| formula | space group | method | remark | result |
|---|---|---|---|---|
| alpha-AgF2 | Pbca | PBE+D3 | - | unit-cell volume (Z = 4) 169.1 Å³ |
| löllingite (FeAs2) | - | r2SCAN meta-GGA | - | unit-cell volume (6 atoms) 89.98 Å³ |
| HfZr3Nb2C3N3 | Pm | DFT (PBEsol) | - | unit-cell volume (12 atoms) 139.7 Å³; volume per atom 11.64 Å³ |
| AlNO4 | P2_1, no. 4 | MACE-MPA-0 (machine-learned potential) | - | unit-cell volume 140.1 Å³; number of formula units Z 2 |
| calcium nickel ruthenium germanide CaNiRuGe2 | I-4m2, no. 119 | DFT (PBEsol) | - | unit-cell volume (10 atoms) 168.0 Å³ |
| TlCdIBr2 | I4/mcm, no. 140 | r2SCAN+rVV10 | - | unit-cell volume (20 atoms) 655.2 Å³; volume per atom 32.76 Å³ |
| 2H-LiNbSe2 | P6_3/mmc, no. 194 | r2SCAN+rVV10 | - | unit-cell volume (8 atoms) 143.8 Å³ |
| TlOBr | Pmmn, no. 59 | rev-vdW-DF2 | - | unit-cell volume 140.8 Å³; number of formula units Z 2; volume per atom 23.47 Å³ |
| intermetallic Nb8Mo | Fmmm, no. 69 | r2SCAN+rVV10 | - | unit-cell volume 633.2 Å³; number of atoms in the cell 36 |
| 2H-MoSe2 | P63/mmc | LAK | - | unit-cell volume 134.3 Å³; number of formula units Z 2 |
| gallium indium nitride GaInN2 | Cm, no. 8 | PET-OMAD-S (machine-learned potential) | - | unit-cell volume 321.0 Å³; number of formula units Z 6 |
| Cd2Si2PSbAs2 | C2 | r2SCAN+D4+SOC | - | unit-cell volume (16 atoms) 390.0 Å³ |
| MgCd4Se2Te3 | I-4m2, no. 119 | PET-OMAD-S (machine-learned potential) | - | unit-cell volume 625.0 Å³; number of formula units Z 2 |
| La8Sb5As | I-4, no. 82 | r2SCAN+rVV10 | - | unit-cell volume 883.7 Å³; number of formula units Z 2 |
| SrNbNO2 | I4cm, no. 108 | TPSS | doubtful: the pseudopotential, basis or grid may have caused an error | unit-cell volume 273.6 Å³; number of formula units Z 4 |
| Sc2SiTe | R-3m, no. 166 | PET-OMAD-S (machine-learned potential) | - | unit-cell volume (hexagonal axes) 266.8 Å³; number of atoms in the cell 12 |
| YAsO3 | R3m, no. 160 | r2SCAN meta-GGA | - | unit-cell volume (hexagonal axes, Z = 3) 260.7 Å³; volume per atom 17.38 Å³ |
| rubidium vanadium nitride RbVN2 | C2/c, no. 15 | r2SCAN+rVV10 | - | unit-cell volume 575.4 Å³; number of formula units Z 8; volume per atom 17.98 Å³ |
| CdHg2SeTe2 | P3m1, no. 156 | DFT (PBE) | - | unit-cell volume (Z = 1) 206.6 Å³ |
| tantalum arsenide TaAs2 | C2/m, no. 12 | r2SCAN meta-GGA | - | unit-cell volume (Z = 4) 217.0 Å³; volume per atom 18.08 Å³ |
| magnesium vanadium sulfide MgVS2 | C2/m, no. 12 | DFT (PBEsol) | - | unit-cell volume (8 atoms) 128.2 Å³; volume per atom 16.03 Å³ |
| LiMg8Zn4Ta7N20 | P1 | r2SCAN meta-GGA | - | unit-cell volume (Z = 1) 519.2 Å³ |
| HfSiTe | P4/nmm, no. 129 | PBE+D3(BJ) | - | unit-cell volume (6 atoms) 125.4 Å³ |
| In6TeSe2S3 | Cm, no. 8 | PBE+D3(BJ) | - | unit-cell volume (24 atoms) 691.3 Å³ |
| Zr3SiO8 | R-3m, no. 166 | DFT (PBEsol) | - | unit-cell volume (hexagonal axes, 36 atoms) 364.7 Å³; volume per atom 10.13 Å³ |
| K3Na3CdCl8 | R-3m | r2SCAN+rVV10 | - | unit-cell volume (hexagonal axes) 1206 Å³; number of formula units Z 3; volume per atom 26.81 Å³ |
| Ga3AsP2 | Cc | DFT (PBE) | - | unit-cell volume (Z = 4) 521.6 Å³ |
| Na2Cd(CO3)2 | R-3, no. 148 | HSE06+D3 | - | unit-cell volume (hexagonal axes, Z = 3) 373.2 Å³ |
| SnGeSSe | R3m, no. 160 | r2SCAN meta-GGA | - | unit-cell volume (hexagonal axes) 296.4 Å³; number of formula units Z 3 |
| lutetium nickel oxide LuNi2O4 | Fd-3m, no. 227 | r2SCAN meta-GGA | - | unit-cell volume (56 atoms) 626.6 Å³ |
| V3CN2 | C2/m, no. 12 | DFT (PBEsol) | - | unit-cell volume 205.1 Å³; number of formula units Z 4; volume per atom 8.545 Å³ |
| platinum aluminum germanide PtAlGe | F-43m, no. 216 | PET-MAD-S 1.6 (machine-learned potential) | - | unit-cell volume 207.7 Å³; number of formula units Z 4 |